Calculated properties

BaCdAu$_2$Zn (F222, no. 22) by DFT (PBEsol) (remark: doubtful) -> electronic density of states near the Fermi level (within about 0.4 eV) 0.471 states/eV per atom
MgCuP (Pnma), C on P's site by r²SCAN with HSE06 band edges -> acceptor level (0/-) above E$_v$ 0.01 eV, acceptor level (0/-) below E$_c$ 0.48 eV
Hg2CdF8 (P-1) by r²SCAN+rVV10 -> shortest Hg–F bond length 2.04 angstrom, shortest Cd–F bond length 2.16 angstrom
tetragonal inverse spinel Zn$_2$GeO$_4$ by DFT (r2SCAN) -> CBM effective mass 0.27 m₀
Rb$_2$SrZn$_2$Se$_3$S (Cm, no. 8) by hybrid DFT (HSE06) -> calculated E$_g$ 2.61 eV
Y$_3$Zn$_3$Al$_8$ (Immm, no. 71) by DFT (r2SCAN) -> Y 4d PDOS per atom integrated over occupied states 2.5, occupied Y 4d band center relative to the Fermi level -2.21 eV, Zn 3d PDOS per atom integrated over occupied states 9.9, occupied Zn 3d band center relative to the Fermi level -7.91 eV, Al 3p PDOS per atom integrated over occupied states 2.4, occupied Al 3p band center relative to the Fermi level -3.49 eV
SrZrSe$_3$ (Pnma, no. 62) by r²SCAN+rVV10 -> stiffness matrix element C$_{11}$ 64.7 GPa, stiffness matrix element C$_{12}$ 34.7 GPa, stiffness matrix element C$_{13}$ 42.1 GPa, stiffness matrix element C$_{22}$ 111 GPa, stiffness matrix element C$_{23}$ 29.3 GPa, stiffness matrix element C$_{33}$ 91.5 GPa
RbPSe$_2$S (Immm, no. 71), T/K = 300 by r²SCAN+rVV10 -> lattice contribution to the thermal conductivity along a within one grain of size 100 nm 0.59 W/(m K), intragrain lattice thermal conductivity along b for a grain size of 100 nm 0.26 W/(m K), lattice thermal conductivity along the c axis within a single 100 nm grain 0.39 W/(m K)